Calculated properties

crystal, space group, method, result
AgGeF3, #14, r2SCAN, conventional cell volume 343.2 Å³; number of atoms in the cell 20
ScOs2Sb, Fm-3m, r2SCAN, conventional cell volume 259.4 Å³; number of formula units Z 4
RbMgBr3, #194, r2SCAN+rVV10, conventional cell volume (Z = 2) 303.9 Å³; volume per atom 30.39 Å³
TaPtGe, #11, vdW-DF-cx, conventional cell volume 97.55 Å³; number of formula units Z 2; volume per atom 16.26 Å³